With DFT (r2SCAN), we obtain for VRuAs in Pnma a density ρ of 8.60 g/cm3, an energy above the convex hull of competing phases of 18 meV atom⁻¹, an atomisation energy per atom of 5.06 eV per atom and a total DOS at the Fermi energy of 0.14 per eV per atom. Calculations on LiGa2Sn in Fm-3m with DFT (PBEsol) yield a density ρ of 5.504 g/cm3, a nearest-neighbor distance averaged over all atoms of 2.962 Å, an a-axis lattice constant of 6.839 Å and an average distance from the Ga site to its 8 nearest neighbors of 2.962 Å. With r2SCAN+U, we obtain for CrTiO3 in Cc a density ρ of 4.78 g/cm3. With DFT (r2SCAN), we obtain for tetragonal Mg$_{2}$Ru$_{2}$Al in I4/mmm a density ρ of 5.86 g/cm3, an energy above the convex hull of competing phases of 117 meV atom⁻¹, an atomisation energy per atom of 4.16 eV per atom and a total DOS at the Fermi energy of 0.56 per eV per atom.